First-principles data

1. GeNb2Se6 in C2/m: r2SCAN+rVV10 resistivity–mean free path product along the worst axis 416 ×10⁻¹⁶ Ω m²
2. BaIr3Ge2 in P6/mmm: DFT-r2SCAN resistivity–mean free path product along the worst axis 36.5 ×10⁻¹⁶ Ω m²
3. MgNi4Al8 intermetallic in I4/mmm, #139: DFT-r2SCAN resistivity–mean free path product along the worst axis 16.6 ×10⁻¹⁶ Ω m²
4. WPd2Pt3 in Cmmm: DFT-r2SCAN resistivity–mean free path product along the worst axis 17.0 ×10⁻¹⁶ Ω m²
5. thorium rhodium boride ThRh4B4 in P4_2/nmc, #137: DFT-r2SCAN resistivity–mean free path product along the worst axis 28.3 ×10⁻¹⁶ Ω m²
6. lithium palladium hydride LiPdH in P4/mmm, #123: DFT-r2SCAN resistivity–mean free path product along the worst axis 14.9 ×10⁻¹⁶ Ω m²
7. calcium rhodium iridium oxide Ca2RhIrO6 in C2/m, #12: DFT-r2SCAN resistivity–mean free path product along the worst axis 501 ×10⁻¹⁶ Ω m², transport spin polarisation -100 %
8. Mg3CuGa2 intermetallic in Pnma, #62: DFT-r2SCAN resistivity–mean free path product along the worst axis 31.0 ×10⁻¹⁶ Ω m²
9. niobium copper phosphide Nb2CuP in P2_1/m, #11: DFT-r2SCAN resistivity–mean free path product along the worst axis 36.2 ×10⁻¹⁶ Ω m²
10. CaPdAl intermetallic in Imma, #74: DFT-r2SCAN resistivity–mean free path product along the worst axis 20.8 ×10⁻¹⁶ Ω m²
11. Hf3Ta3FeGa2 in P-62m: DFT-r2SCAN resistivity–mean free path product along the worst axis 46.1 ×10⁻¹⁶ Ω m²
12. ScRh4ZnAl2 intermetallic in P4/mmm, #123: DFT-r2SCAN resistivity–mean free path product along the worst axis 24.2 ×10⁻¹⁶ Ω m²
13. GeP3 in Pmm2, #25: DFT-r2SCAN resistivity–mean free path product along the worst axis 32.7 ×10⁻¹⁶ Ω m²
14. Dy2Re3Si5 in P4/mnc: DFT-r2SCAN resistivity–mean free path product along the worst axis 77.0 ×10⁻¹⁶ Ω m²
15. GeLaPdSi in Cmcm, #63: DFT-r2SCAN resistivity–mean free path product along the worst axis 28.2 ×10⁻¹⁶ Ω m²
16. Ba2IrPt3Sn4 intermetallic in P-4m2, #115: DFT-r2SCAN resistivity–mean free path product along the worst axis 59.0 ×10⁻¹⁶ Ω m²
17. Mg2PdGa2 intermetallic in C2/m, #12: DFT-r2SCAN resistivity–mean free path product along the worst axis 18.9 ×10⁻¹⁶ Ω m²
18. Ti3GaB4 in Pmmm: DFT-r2SCAN resistivity–mean free path product along the worst axis 28.5 ×10⁻¹⁶ Ω m²
19. Zr6Al2P in P-62m: DFT-r2SCAN resistivity–mean free path product along the worst axis 32.0 ×10⁻¹⁶ Ω m²
20. ScHf2Rh3 intermetallic in P4/mmm, #123: DFT-r2SCAN resistivity–mean free path product along the worst axis 8.37 ×10⁻¹⁶ Ω m²
21. Ba2CaAg6 intermetallic in P6/mmm, #191: DFT-r2SCAN resistivity–mean free path product along the worst axis 31.5 ×10⁻¹⁶ Ω m²
22. zirconium cobalt boride Zr3Co5B2 in P4/mbm, #127: DFT-r2SCAN resistivity–mean free path product along the worst axis 29.8 ×10⁻¹⁶ Ω m², transport spin polarisation 63 %
23. BaMg3Ga intermetallic in P2_1/m, #11: DFT-r2SCAN resistivity–mean free path product along the worst axis 50.4 ×10⁻¹⁶ Ω m²
24. Ca3Ag2In in P4/mmm: DFT-r2SCAN resistivity–mean free path product along the worst axis 22.9 ×10⁻¹⁶ Ω m²
25. La4PPtS2 in P2/m, #10: r2SCAN+rVV10 resistivity–mean free path product along the worst axis 43.9 ×10⁻¹⁶ Ω m²
26. barium palladium silver antimonide Ba2Pd6AgSb in C2/m, #12: DFT-r2SCAN resistivity–mean free path product along the worst axis 50.3 ×10⁻¹⁶ Ω m²
27. Fe3Ni2Pt4 intermetallic in C2/m, #12: DFT-r2SCAN resistivity–mean free path product along the worst axis 17.0 ×10⁻¹⁶ Ω m², transport spin polarisation 67 %
28. zirconium molybdenum silicide ZrMoSi in I4/mmm, #139: DFT-r2SCAN resistivity–mean free path product along the worst axis 14.8 ×10⁻¹⁶ Ω m²
29. AsP3S2Y6 in C2/m, #12: DFT-r2SCAN resistivity–mean free path product along the worst axis 23.8 ×10⁻¹⁶ Ω m²
30. Co2GePY in I4mm, #107: DFT-r2SCAN resistivity–mean free path product along the worst axis 16.6 ×10⁻¹⁶ Ω m², transport spin polarisation 21 %
31. La4GeS3 in R-3m: r2SCAN+rVV10 resistivity–mean free path product along the worst axis 49.6 ×10⁻¹⁶ Ω m²
32. Y2IrCuGa4 intermetallic in Amm2, #38: DFT-r2SCAN resistivity–mean free path product along the worst axis 35.6 ×10⁻¹⁶ Ω m²